{"compound": "Zr4Pt4CN", "space_group": "C2/m", "method": "PET-OMat-S (machine-learned potential)", "unit-cell volume (20 atoms) [Å³]": 366.1}